Simulation summary

Calculations on triclinic BaSr2Si3O9 in P-1, No. 2 with r2SCAN yield a static dielectric constant of 9.9.
With r2SCAN, we obtain for ScMg2Zn in Cmcm a ρλ figure of merit along the worst transport axis of 16.5 ×10⁻¹⁶ Ω m².